Computed values

At the DFT (PBEsol) level, Co2MnGa (Pm-3m, cubic) shows a unit cell volume (16 atoms) of 179.5 Å³ and a volume per atom of 11.22 Å³.
At the SCAN level, KTlHfF6 (P312) shows a unit cell volume of 173.2 Å³ and a number of formula units Z of 1.
According to r2SCAN meta-GGA, Sc2AgZn3 (Pmm2, orthorhombic) has a unit cell volume of 106.0 Å³ and a number of formula units Z of 1.
At the DFT (PBEsol) level, Sr2ZrCrO6 (P4/mmm, tetragonal) shows a unit cell volume (Z = 1) of 126.4 Å³.
According to MACE-MPA-0+D3(BJ) (machine-learned potential), InScAlN3 (Imm2) has a unit cell volume of 129.2 Å³, a number of atoms in the cell of 12 and a volume per atom of 10.77 Å³.
According to r2SCAN+D3(BJ)-ATM, LaPdAg2 (R3m, rhombohedral) has a unit cell volume (hexagonal axes, Z = 3) of 265.5 Å³.
According to MACE-MPA-0 (machine-learned potential), LuInO3 (R3c, rhombohedral) has a unit cell volume (hexagonal axes, 30 atoms) of 403.5 Å³.
At the PET-OMAD-S (machine-learned potential) level, Ag3PTe4 (Pmn21) shows a unit cell volume (Z = 2) of 470.0 Å³.
According to r2SCAN+U, MnSi2B2O8 (P321) has a unit cell volume (Z = 1) of 131.0 Å³ and a volume per atom of 10.08 Å³.
According to SevenNet-0 (machine-learned potential), LiBO2 (I-42d, tetragonal) has a unit cell volume of 118.1 Å³, a number of atoms in the cell of 16 and a volume per atom of 7.380 Å³.
According to MACE-MPA-0 (machine-learned potential), TaWN2 (Pmm2, orthorhombic) has a unit cell volume (4 atoms) of 41.27 Å³ and a volume per atom of 10.32 Å³.
According to r2SCAN meta-GGA, Sc2ZrN3 (P-3m1, trigonal) has a unit cell volume of 69.56 Å³ and a number of formula units Z of 1.
According to r2SCAN+rVV10, Cu2Hg3S4 (C2/c) has a unit cell volume of 754.6 Å³ and a number of formula units Z of 4.
At the rev-vdW-DF2 level, vulcanite CuTe shows a unit cell volume (4 atoms) of 90.15 Å³ and a volume per atom of 22.54 Å³.
According to r2SCAN meta-GGA, Ba3SrMn2O6 (C2, monoclinic) has a unit cell volume of 399.7 Å³, a number of formula units Z of 2 and a volume per atom of 16.65 Å³.
At the DFT-LDA level, Li2PdAl (F-43m, cubic) shows a unit cell volume of 213.5 Å³ and a number of atoms in the cell of 16.